Simulation summary

CsCl-type TiCo was studied in OFR2, where its unit cell volume (Z = 1) equals 26.16 Å³.

YbAgAuSi2 (space group I-4m2) was studied in r2SCAN, where its conventional cell volume (10 atoms) equals 184.2 Å³.

Within r2SCAN, Li7Mg2 (space group P-3m1) is found to have a cell volume V (Z = 1) of 185.8 Å³ and a volume per atom of 20.65 Å³.

La2MgCd (space group P4/mmm) was studied in PBEsol, where its cell volume equals 117.0 Å³, its number of formula units Z equals 1 and its volume per atom equals 29.26 Å³.